Computed values

r²SCAN predicts that TaNb2Ga2 [P4/mbm] has a small-sphere absorption in water over the 400–700 nm range of 12 μm²/μm³ and a small-sphere absorption in water over the 700–1350 nm range of 5.3 μm²/μm³.

r2SCAN+rVV10 predicts that BaNpO₄ [#57] has a phonon MFP at 50% of cumulative κ_L at 300 K from the Boltzmann transport equation with r2SCAN of 17.3 nm and a relative weight of four-phonon processes in the scattering of heat-conducting phonons at 300 K (r2SCAN Boltzmann transport) of 8.1 %.

HSE06 predicts that C₃H₃F₃NNaO₃S [#62] has a calculated minimum direct band gap of 7.99 eV and a calculated E_g (with SOC) of 7.76 eV.

r²SCAN gives Rh₂CrGe [#225] a wavelength of the dip in reflectivity of 400 nm and a R_min at the reflectivity dip of 43 %.

r2SCAN with HSE06 band edges predicts that Fe at the Bi position in monazite-type BiPO₄ [#14] has a (2−/−) thermodynamic transition level above the valence band edge of 5.08 eV.

r²SCAN predicts that La₃Co₂Ge₄ [#12] has an elastic modulus c46 of 0.8 GPa.

HSE06 gives Sn₆SeS₅ [#12] a calculated E_g (with SOC) of 0.16 eV.

r²SCAN predicts that RhAu₅Zn₆ [#71] has a small-sphere absorption in water over the 400–700 nm range of 21 μm²/μm³ and a small-sphere absorption in water over the 700–1350 nm range of 2.2 μm²/μm³.

r2SCAN+rVV10 gives the Nd₂(C₂O₄)₃·6H₂O(011̄) surface [#2] (outermost layer a half-occupied layer of C₂H₄, subsurface O, from the bulk band edges) (remark: 4f levels left out) a surface ionization potential of 5.9 eV.

r²SCAN predicts that Ca₇Si₃N₂ [#10] has a shear modulus G of 38.5 GPa, a Young's modulus of 92.9 GPa, a Poisson's ratio of 0.21, a mass density of 2.46 g/cm3, a bulk modulus −V(∂P/∂V) of 52.3 GPa and a universal anisotropy index A^U of 0.24.

r²SCAN predicts that TaCo₄Zn [#216] has a Ta 5d orbital occupancy per atom of 4.3, an occupied Ta 5d band center relative to the Fermi level of -3.11 eV, a Co 3d orbital occupancy per atom of 7.8, an occupied Co 3d band center relative to the Fermi level of -2.80 eV, a Zn 3d orbital occupancy per atom of 9.9 and an occupied Zn 3d band center relative to the Fermi level of -7.59 eV.

r²SCAN gives SrRhAl₄Si₂ [#123] a V_zz(Sr) of 2.93 ×10²¹ V/m², an EFG asymmetry (Sr) of 0.00, a Sr quadrupolar coupling magnitude of 21.6 MHz, a Sr NQR frequency ν_NQR (highest line) of 3.60 MHz, a V_zz(Rh) of -4.37 ×10²¹ V/m² and an EFG asymmetry (Rh) of 0.00.

r²SCAN predicts that Cu₃CoS₄ [#215] has an energy width of the spin-wave spectrum of 69 meV.

PBEsol gives LiBaP [#187] a calculated VBM–CBM gap of 0.6 eV.

r²SCAN predicts that Rb₂TeO₄ [#40] has a ΔH_f of -1.5 eV/atom.

r²SCAN predicts that RhSBr [#216] has an average electron effective mass of 0.48 mₑ.

r2SCAN+rVV10 predicts that CsY(SeO₃)Cl₂ [#14] has a Cs 5p orbital occupancy per atom of 6.0, a band center ε_5p − E_VBM of occupied Cs states of -5.68 eV, an Y 4d orbital occupancy per atom of 1.2, a band center ε_4d − E_VBM of occupied Y states of -2.28 eV, a Se 4p orbital occupancy per atom of 2.1 and a band center ε_4p − E_VBM of occupied Se states of -4.53 eV.

SOGGA11-X gives Se at the Cl position in Cs₂TlRhCl₆ [#225] (sublattice concentration 1/24) (remark: doubtful) a calculated largest spacing between adjacent energy levels near the Fermi level of 3.232 eV and a calculated gap between the highest occupied and lowest unoccupied levels of 3.232 eV.

r2SCAN+rVV10 gives cubic RuAl(111) on a trigonal SnS₂(0001) substrate (remark: this method failed a lab check: work of separation) an ideal work of separation (W_sep) of 2.27 J m-2.

r²SCAN gives HfRu₂Zn [#123] a small-sphere absorption in water over the 400–700 nm range of 13 μm²/μm³ and a small-sphere absorption in water over the 700–1350 nm range of 7.1 μm²/μm³.

r²SCAN gives Aurivillius-phase SrBi2Ta2O9 [Cmc21] a vibrational free energy at 50 K of 58 meV per atom, a vibrational free energy at 100 K of 55 meV per atom, a vibrational free energy at 200 K of 42 meV per atom, a vibrational free energy at 298 K of 21 meV per atom, a vibrational free energy at 600 K of -80 meV per atom and a vibrational free energy at 1000 K of -272 meV per atom.

r²SCAN gives the ZnNi₂O₄(211) surface [#88] a γ_surf of 1.4 J m-2.

r2SCAN+rVV10 predicts that Cu₂HgGeTe₃S [#8] has a mass density of 6.54 g/cm3, a formation energy with respect to competing phases of 36 meV per atom and a crystal binding energy relative to isolated atoms of 3.12 eV/atom.

HSE06 gives p-type conduction in HoB₂C₂ [#127] a S (300 K, doping 1e+18 cm⁻³) of -5 uV/K, a S (300 K, doping 1e+19 cm⁻³) of -5 uV/K, a S (300 K, doping 1e+20 cm⁻³) of -5 uV/K and a S (300 K, doping 1e+21 cm⁻³) of -6 uV/K.

r2SCAN shifted to the HSE06 gap predicts that LiSr₂BiS₄ [#74] has a refractive index along the a axis at 589 nm of 2.72, a real part of the refractive index for E ∥ b at 589 nm of 2.65 and a c-axis refractive index at 589 nm of 2.79.

a dielectric-dependent hybrid + spin-orbit coupling gives a β-AlInₓGa₁₋ₓO₃ (x = 0.5)/β-AlGaO₃ heterostructure, pseudomorphic on β-Ga₂O₃(001) (remark: this method failed a lab check: barrier for holes) a valence band lineup (first layer measured from the second layer) of 0.172 eV.

r2SCAN with HSE06 band edges predicts that the LaSe/β-Ga₂O₃(100) contact (remark: this method failed its lab check) has an n-type barrier height of 0.55 eV and a p-type barrier height of 3.63 eV.

r2SCAN+rVV10 shifted to the HSE06 gap predicts that C₂₂H₁₈CuN₁₀O₁₄S₄ [#2] has a n(0) of 1.89, a high-frequency dielectric constant of 3.56, a n(589 nm) of 1.97, a Δn(λ → ∞) of 0.380, a birefringence value (Δn) at λ = 589 nm of 0.454 and an energy at which direct absorption first reaches 1 per micrometre of 2.90 eV.

PBEsol predicts that ScAuGe [P63mc] has a bulk modulus of 114 GPa.

r2SCAN + spin-orbit coupling predicts that Li₃LaBi₂ [#164] (remark: The undoped crystal's own electrons and holes change the coefficient by 10 μV/K or more up to 10¹⁹ per cm³ at 300 K, up to 10²⁰ at 600 K and up to 10²⁰ at 900 K, and the second set's often at heavier doping and lower temperature too. Those values, of which some even have their sign reversed, hang on the overlap, and on giving electrons and holes the same relaxation time. r2SCAN can close a real gap. HSE06 gives these bands no gap) has an intrinsic carrier concentration n_i at T = 300 K of 1.2e+19 per cm³, an intrinsic carrier concentration n_i at T = 600 K of 3.7e+19 per cm³ and an intrinsic carrier concentration n_i at T = 900 K of 7.8e+19 per cm³.

GW (G0W0@HSE06) predicts that MnBO₃ [#15] has a calculated minimum direct band gap of 3.00 eV, a calculated E_g (with SOC) of 2.87 eV, a separation of the spin-resolved valence band edges E_v↑ and E_v↓ of 1.46 eV, an energy separation between the spin-up and spin-down conduction band minima of 1.93 eV, a QP weight at the VBM of 0.77 and a QP weight at the CBM of 0.74.

r²SCAN gives NaLiCO₃ [#1] an effective electron mass at 4° to the a direction of 0.64 mₑ and a m_e* perpendicular to that axis of 0.88 mₑ.